Simulation summary

CaMnHf₂Se₆ (space group P312) by DFT-r2SCAN → volume of the conventional unit cell (10 atoms) 268.3 Å³
Ba₃Al₂P₄ (space group Pnma) by DFT-r2SCAN → volume of the conventional unit cell 986.8 Å³, number of formula units Z 4
wolframite-type ScTaO₄ by DFT-r2SCAN → volume of the conventional unit cell (Z = 2) 139.7 Å³, volume per atom 11.64 Å³
Ca₃NdPd₄ (space group P4/mmm) by MACE-MPA-0 (machine-learned potential) → volume of the conventional unit cell 180.2 Å³, number of formula units Z 1, volume per atom 22.52 Å³
CaMgPt₂Al (space group I4̄m2) by DFT (LDA) → volume of the conventional unit cell 187.4 Å³, number of formula units Z 2, volume per atom 18.74 Å³
Sc₆In₂ON (space group P4/mmm) by MS1 → volume of the conventional unit cell (Z = 1) 178.7 Å³
In₂Sb(PF₆)₂Cl₃ (space group P1) by r²SCAN+rVV10 → volume of the conventional unit cell (Z = 1) 393.8 Å³
SnGeSi₂O₈ (space group C2) by SevenNet-0 (machine-learned potential) → volume of the conventional unit cell 391.5 Å³, number of atoms in the cell 24